1. LuNiO₃ (Imma, No. 74): r2SCAN+U formation energy -2.41 eV/atom
2. HfTaAsP (P63mc): DFT (LDA) (remark: doubtful: it includes the strain energy of another functional's geometry) formation energy -0.94 eV/atom
3. orthorhombic LaRhO₃, non-spin-polarized: DFT (r2SCAN) formation energy -2.39 eV/atom
4. LiNbFeSi (F-43m, No. 216): DFT (r2SCAN) formation energy -0.33 eV/atom
5. Ti2Co2SiGe (Pmc21), 4 + 4 superlattice: hybrid DFT (HSE06) formation energy -0.57 eV/atom
6. Nd₃Ni₂B₂N₃ (I4/mmm, No. 139): DFT (r2SCAN) formation energy -1.18 eV/atom
7. MgInGaSiO₆ (R3, No. 146): BEEF-vdW formation energy -2.20 eV/atom
8. CaMg₉Ni₃ (C2/m, No. 12): DFT (r2SCAN) formation energy -0.05 eV/atom
9. Ti₂IrSi₅ (C222, No. 21): TM formation energy -0.66 eV/atom
10. TmMgGa (P-62m, No. 189): DFT (r2SCAN) formation energy -0.55 eV/atom
11. W₂RhPt (Cmmm, No. 65): DFT (r2SCAN) formation energy -0.17 eV/atom
12. CaLaAgSe₃ (P2₁/m, No. 11): DFT (r2SCAN) formation energy -1.77 eV/atom
13. LaZnInTe₃ (P2₁/m, No. 11): r2SCAN+rVV10 formation energy -0.93 eV/atom
14. Li₅N (C2/m, No. 12): DFT (r2SCAN) formation energy -0.29 eV/atom
15. (Sc₀.₉₆₉Al₀.₀₃₁)₂Te₃ (Fddd, No. 70), statistically disordered mixed crystal: r2SCAN+rVV10 formation energy -1.41 eV/atom
16. BeH2 (P42/mnm): DFT (r2SCAN) formation energy 0.07 eV/atom; vs observed: BeH2 (phase not stated): formation enthalpy -4.6 kcal/mol (298.15 K)